Simulation summary

Ca5Ta4O15 in P-3m1, mobile holes (h⁺) by r2SCAN + SOC -> Seebeck coefficient at 900 K (doping 1e+18 per cm³) 784 μV/K, Seebeck coefficient at 900 K (doping 1e+19 per cm³) 586 μV/K, Seebeck coefficient at 900 K (doping 1e+20 per cm³) 390 μV/K, Seebeck coefficient at 900 K (doping 1e+21 per cm³) 212 μV/K
CsTmS2 in R-3m, mobile holes (h⁺) by HSE06 hybrid DFT -> Seebeck coefficient at 900 K (doping 1e+18 per cm³) 741 μV/K, Seebeck coefficient at 900 K (doping 1e+19 per cm³) 543 μV/K, Seebeck coefficient at 900 K (doping 1e+20 per cm³) 348 μV/K, Seebeck coefficient at 900 K (doping 1e+21 per cm³) 175 μV/K
CuIn2AsS2 in I-4m2, electrons by r2SCAN + SOC (remark: The undoped crystal's own electrons and holes change the coefficient by 10 μV/K or more up to 10¹⁸ per cm³ at 300 K, up to 10¹⁹ at 600 K and up to 10¹⁹ at 900 K, and the second set's often at heavier doping and lower temperature too. Those values hang on the overlap, and on giving electrons and holes the same relaxation time. r2SCAN can close a real gap) -> Seebeck coefficient at 900 K (doping 1e+18 per cm³) -57 μV/K, Seebeck coefficient at 900 K (doping 1e+19 per cm³) -69 μV/K, Seebeck coefficient at 900 K (doping 1e+20 per cm³) -73 μV/K
LaPdSbO6 in P-31c, mobile holes (h⁺) by r2SCAN + SOC (remark: The holes are so heavy that they may hop rather than move in bands, which the calculation assumes) -> Seebeck coefficient at 900 K (doping 1e+18 per cm³) 866 μV/K, Seebeck coefficient at 900 K (doping 1e+19 per cm³) 667 μV/K, Seebeck coefficient at 900 K (doping 1e+20 per cm³) 469 μV/K, Seebeck coefficient at 900 K (doping 1e+21 per cm³) 270 μV/K
Sr3Ga3TaSi2O14 in P321, holes by r2SCAN + SOC (remark: The holes are so heavy that they may hop rather than move in bands, which the calculation assumes) -> Seebeck coefficient at 900 K (doping 1e+18 per cm³) 836 μV/K, Seebeck coefficient at 900 K (doping 1e+19 per cm³) 638 μV/K, Seebeck coefficient at 900 K (doping 1e+20 per cm³) 440 μV/K, Seebeck coefficient at 900 K (doping 1e+21 per cm³) 242 μV/K
MgGeSb2 in I-42d, holes by r2SCAN + SOC (remark: The undoped crystal's own electrons and holes change the coefficient by 10 μV/K or more up to 10¹⁸ per cm³ at 600 K and up to 10¹⁹ at 900 K, and the second set's often at heavier doping and lower temperature too. Those values hang on the gap, and on giving electrons and holes the same relaxation time. r2SCAN usually makes a gap too narrow. HSE06 gives these bands a gap of 0.87 eV) -> Seebeck coefficient at 900 K (doping 1e+18 per cm³) 96 μV/K, Seebeck coefficient at 900 K (doping 1e+19 per cm³) 349 μV/K, Seebeck coefficient at 900 K (doping 1e+20 per cm³) 205 μV/K, Seebeck coefficient at 900 K (doping 1e+21 per cm³) 83 μV/K
BaAlTaO5 in C2/c, mobile electrons by r2SCAN + SOC -> Seebeck coefficient at 900 K (doping 1e+18 per cm³) -791 μV/K, Seebeck coefficient at 900 K (doping 1e+19 per cm³) -592 μV/K, Seebeck coefficient at 900 K (doping 1e+20 per cm³) -394 μV/K, Seebeck coefficient at 900 K (doping 1e+21 per cm³) -193 μV/K
Sr3Ca3As4P2 in P-62m, mobile holes (h⁺) by r2SCAN + SOC (remark: The undoped crystal's own electrons and holes change the coefficient by 10 μV/K or more up to 10¹⁹ per cm³ at 600 K and up to 10²⁰ at 900 K, and the second set's often at heavier doping and lower temperature too. Those values, of which some even have their sign reversed, hang on the gap, and on giving electrons and holes the same relaxation time. r2SCAN usually makes a gap too narrow. HSE06 gives these bands a gap of 0.65 eV) -> Seebeck coefficient at 900 K (doping 1e+18 per cm³) -162 μV/K, Seebeck coefficient at 900 K (doping 1e+19 per cm³) 4 μV/K, Seebeck coefficient at 900 K (doping 1e+20 per cm³) 212 μV/K, Seebeck coefficient at 900 K (doping 1e+21 per cm³) 81 μV/K